First-principles data

With r²SCAN+SOC, we obtain for Ti8Ta6Al [R-3, rhombohedral] a DOS within ~0.4 eV of EF of 1.191 states/eV per atom.
With DFT (PBEsol), we obtain for ScCo2C [P6222] (+2.4% uniaxial strain along [1-100]) a DOS within ~0.4 eV of EF of 0.866 states/eV per atom, a strain-induced change in total energy of 4.243 meV atom⁻¹ and a uniaxial stress σ (positive in tension) of 4.914 GPa.
With DFT (PBEsol), we obtain for a neutral H interstitial in CrZrCN [R3m] (28-atom cell) (remark: not the ground state; doubtful) a DOS within ~0.4 eV of EF of 0.449 states/eV per atom, a degree of spin polarisation around EF of 32.97 %, a total spin moment per cell of 11.61 μ_B and a max. atomic spin moment ms of 2.046 μ_B.
Calculations on Co4Au5 [I4/mmm, tetragonal] (spins alternating (001) planes) with SCAN+rVV10 yield a DOS within ~0.4 eV of EF of 0.738 states/eV per atom and a max. atomic spin moment ms of 2.120 μ_B.